First-principles data

| Compound | Space group | Case | Theory | Remark | Result |
|---|---|---|---|---|---|
| LaTi2Zn | P4mm | - | N12 | - | volume 20.5 Å^3/atom |
| TlCuScF6 | C2 | - | r2SCAN+U | - | VBM offset between the two spin channels 0.03 eV; E_CBM(opposite spin) − E_CBM 2.90 eV |
| Nb3Rh3Ir2 | Pmmm | - | r2SCAN meta-GGA | - | electronic density of states at the Fermi level N(E_F) 0.76 per eV per atom |
| NbV7Mo4 | P-1 | - | r2SCAN meta-GGA | - | Nb-site V_zz -4.68 ×10²¹ V/m²; electric field gradient asymmetry η at the niobium nucleus 0.86; absolute value of eQV_zz/h at the niobium nucleus 36.2 MHz; highest ν_NQR(Nb) 5.66 MHz |
| SrMg2Sb0.476As1.524 | P-3m1 | randomly substituted solid solution | HSE06 hybrid DFT | - | calculated band gap in the presence of spin-orbit coupling 1.65 eV; calculated minimum vertical gap between the valence and conduction bands 2.26 eV; calculated bandgap bowing coefficient b 0.34 eV; E_g bowing b including spin-orbit effects 0.40 eV |
| ZnAlCrS4(110) slab | Imma | top layer a half layer of Zn, then 2 S | r2SCAN meta-GGA | - | surface relaxation Δz of the outer Zn atoms (relative to the slab center, outward positive) -1.36 angstrom |
| (H3O)Zr2(PO4)3 | C2 | - | r2SCAN meta-GGA | - | energy above the convex hull 2 meV atom⁻¹; cohesive energy 5.66 eV atom⁻¹; crystallographic density D_x 3.05 g/cm³ |
| α-PtO2 | P6_3mc | Cl_O center, Wyckoff site 2b, x = 1/3, y = 2/3, z = 0.39 | r2SCAN+rVV10 with HSE06 band edges | further charges may be stable | emission FWHM at 300 K for hole capture in charge state 0 0.42 eV |